DFT results

r2SCAN+U gives KLaNiO3 (P4/mmm) a conventional cell volume (Z = 2) of 177.7 Å³.
HSE06+D3 predicts that SiNH6F (R3m) has a conventional cell volume (hexagonal axes) of 275.9 Å³ and a number of formula units Z of 3.
r2SCAN+rVV10 gives Au5Ge2As3 (I4/mmm) a conventional cell volume of 382.8 Å³, a number of formula units Z of 2 and a volume per atom of 19.14 Å³.
r²SCAN gives Au2CuSn3 (P63/mmc) a conventional cell volume (Z = 2) of 257.7 Å³.
r2SCAN+rVV10 predicts that Tl2HgSb2Te5 (R3m) has a conventional cell volume (hexagonal axes, Z = 3) of 971.1 Å³.
GGA-PBEsol predicts that TiCoGe (Pnma) has a conventional cell volume of 160.2 Å³ and a number of atoms in the cell of 12.
SevenNet-0 (machine-learned potential) predicts that HfNiRhIn (F-43m) has a conventional cell volume (Z = 4) of 263.4 Å³.
PET-OMat-S (machine-learned potential) predicts that InCdTiCl6 (P312) has a conventional cell volume (Z = 1) of 269.9 Å³.
optPBE-vdW gives C12H4F4I2O2 (P-1) (remark: doubtful: the cell isn't fully relaxed) a conventional cell volume of 337.4 Å³ and a number of formula units Z of 1.
PET-OMat-S (machine-learned potential) gives NbPt3 (Pm-3m) a conventional cell volume of 64.04 Å³, a number of atoms in the cell of 4 and a volume per atom of 16.01 Å³.
GGA-PBEsol gives AgPS (Pnma) a conventional cell volume of 240.8 Å³ and a number of atoms in the cell of 12.
GGA-PBEsol gives Ga2AlP2N (Imm2) a conventional cell volume (Z = 2) of 198.4 Å³.
GGA-PBE gives A-type Pr2O3 (P-3m1) a conventional cell volume (5 atoms) of 76.45 Å³.
r2SCAN+U+rVV10 gives thallium iron trichloride (TlFeCl3) (Cmmm) a conventional cell volume (Z = 2) of 237.5 Å³.
GGA-PBE predicts that GdS (Fm-3m) has a conventional cell volume (Z = 4) of 176.4 Å³ and a volume per atom of 22.05 Å³.
OFR2 gives Sc4NO3 (Pm-3m) a conventional cell volume of 87.56 Å³ and a number of formula units Z of 1.
r²SCAN gives YCuAs2 (I4/mmm) a conventional cell volume of 300.0 Å³, a number of atoms in the cell of 16 and a volume per atom of 18.75 Å³.
LC-ωPBE predicts that TlLiHgTe2 (I-4m2) has a conventional cell volume of 294.4 Å³ and a number of formula units Z of 2.
vdW-DF-cx gives Hf2NbN3 (Immm) a conventional cell volume (Z = 2) of 135.3 Å³.
r²SCAN gives Gd3AlTa12O36 (Cm) a conventional cell volume of 1303 Å³ and a number of atoms in the cell of 104.
PET-OMat-S (machine-learned potential) predicts that TaPt5 (C2/m) has a conventional cell volume of 189.7 Å³ and a number of atoms in the cell of 12.
GGA-PBEsol gives Ca6SnPbNF (F-43m) a conventional cell volume of 919.4 Å³ and a number of formula units Z of 4.
GGA-PBEsol predicts that Ga3NPAs (Cm) has a conventional cell volume of 419.8 Å³, a number of formula units Z of 4 and a volume per atom of 17.49 Å³.
r²SCAN gives Na2BaP2 (I4/mmm) a conventional cell volume (10 atoms) of 246.6 Å³.
r²SCAN predicts that calcium zirconium trioxide (CaZrO3) (R-3) has a conventional cell volume (hexagonal axes, Z = 6) of 409.8 Å³.
GGA-PBEsol gives GeSb3 (R-3m) a conventional cell volume (hexagonal axes) of 653.3 Å³, a number of atoms in the cell of 24 and a volume per atom of 27.22 Å³.
r2SCAN+D3(BJ) predicts that bismuth selenide iodide (BiSeI) (P21/m) has a conventional cell volume of 216.0 Å³, a number of formula units Z of 2 and a volume per atom of 35.99 Å³.
r²SCAN predicts that KFe2S2 (I4/mmm) has a conventional cell volume (Z = 2) of 168.8 Å³.
GGA-PBEsol gives LiLaV2O7 (I-4m2) a conventional cell volume (Z = 2) of 255.9 Å³ and a volume per atom of 11.63 Å³.
r²SCAN gives Na6H4ClF (C2/m) a conventional cell volume (Z = 2) of 363.6 Å³.
r²SCAN predicts that Hf3NiRh2Ga2Al (Amm2) has a conventional cell volume (18 atoms) of 291.2 Å³.
r²SCAN gives caesium lead triiodide (CsPbI3) (Cmcm) a conventional cell volume of 939.4 Å³, a number of formula units Z of 4 and a volume per atom of 46.97 Å³.